compound	symmetry	case	method	result
CaY<sub>2</sub>HfSe<sub>6</sub>	C2/m	-	r2SCAN+rVV10	D<sub>calc</sub> 5.16 g cm⁻³; ΔE vs. competing phases 21 meV/atom; cohesive energy 5.39 eV per atom
LaMg<sub>6</sub>Zn<sub>6</sub>	Immm	-	DFT-r2SCAN	ω<sub>p</sub> (E ∥ a) 6.1 eV; Drude plasma frequency along b 4.4 eV; Drude plasma energy ħω_p in the c direction 3.8 eV
Tb2Te4O11	C2/c	at 600 K	DFT-r2SCAN	median phonon group velocity (heat-carrying modes, minimum-κ direction) 1.5 km/s; median heat-carrier lifetime in the least thermally conductive direction 5.9 ps
Sc2Nb3Si4	P21/c	-	DFT-r2SCAN	net spin moment 0.00 μB/atom